PtNa2H6 in Fm-3m, missing H atom; r2SCAN with HSE06 band edges; ZPL (h⁺ capture at q = 0) 2.33 eV; structural relaxation energy after a defect of charge 0 captures a hole 1.19 eV; ⟨ħω⟩ (h⁺ capture, initial q = 0) 94 meV; crossing-point barrier for nonradiative multiphonon hole capture by the center in charge state 0 0.27 eV; Eem (radiative h⁺ capture, initial charge 0) 1.14 eV; photoluminescence linewidth at 300 K for recombination of a valence-band hole with the defect in charge state 0 0.81 eV
SrY2O4 in Cmcm, Y vacancy; r2SCAN with HSE06 band edges; ZPL (e⁻ capture at q = -2) 2.69 eV; relaxation energy for electron capture in charge state -2 1.09 eV; mean phonon energy ħω for electron capture at q = -2 46 meV; lower bound on the electron–phonon coupling strength (Huang–Rhys S) for electron capture at defect charge -2 23.7; configuration-coordinate crossing-point barrier for electron capture by the -2 charge state 0.59 eV; emission peak energy for radiative electron capture in charge state -2 1.60 eV
bixbyite In2O3 in Ia-3, Ce on In's site, site 24d at 0.28 0 0.25; r2SCAN with HSE06 band edges (remark: further charges may be stable); ZPL (h⁺ capture at q = 0) 2.05 eV; structural relaxation energy after a defect of charge 0 captures a hole 0.63 eV; ⟨ħω⟩ (h⁺ capture, initial q = 0) 67 meV; lower bound on the Huang–Rhys factor S for hole capture in charge state 0 9.4; crossing-point barrier for nonradiative multiphonon hole capture by the center in charge state 0 0.80 eV; Eem (radiative h⁺ capture, initial charge 0) 1.42 eV
magnesium orthogermanate in Pnma, missing Mg atom, site at 0 0 0, multiplicity 4, Wyckoff letter a; r2SCAN with HSE06 band edges; ZPL (e⁻ capture at q = -1) 2.85 eV; relaxation energy for electron capture in charge state -1 1.23 eV; mean phonon energy ħω for electron capture at q = -1 65 meV; lower bound on the electron–phonon coupling strength (Huang–Rhys S) for electron capture at defect charge -1 18.9; configuration-coordinate crossing-point barrier for electron capture by the -1 charge state 0.54 eV; emission peak energy for radiative electron capture in charge state -1 1.62 eV
wurtzite zinc(II) oxide, Cu interstitial defect; r2SCAN with HSE06 band edges; ZPL (e⁻ capture at q = +2) 1.94 eV; mean phonon energy ħω for electron capture at q = +2 51 meV
Be2TeSe in I-42d, missing Te atom; r2SCAN with HSE06 band edges; ZPL (e⁻ capture at q = +2) 1.49 eV; relaxation energy for electron capture in charge state +2 0.36 eV; mean phonon energy ħω for electron capture at q = +2 28 meV; lower bound on the electron–phonon coupling strength (Huang–Rhys S) for electron capture at defect charge +2 12.9; configuration-coordinate crossing-point barrier for electron capture by the +2 charge state 0.88 eV; emission peak energy for radiative electron capture in charge state +2 1.13 eV
h-BN in P63/mmc, K on B's site; DD-RSH-CAM; ZPL (e⁻ capture at q = 0) 3.66 eV; relaxation energy for electron capture in charge state 0 1.04 eV; emission peak energy for radiative electron capture in charge state 0 2.61 eV; emission linewidth at 300 K for electron capture by the 0 charge state 0.79 eV
CdCsP3O9 in Pnma, missing Cd atom; r2SCAN with HSE06 band edges (remark: further charges may be stable); ZPL (e⁻ capture at q = -1) 3.64 eV; relaxation energy for electron capture in charge state -1 1.45 eV; mean phonon energy ħω for electron capture at q = -1 100 meV; configuration-coordinate crossing-point barrier for electron capture by the -1 charge state 0.82 eV; emission peak energy for radiative electron capture in charge state -1 2.19 eV; emission linewidth at 300 K for electron capture by the -1 charge state 0.92 eV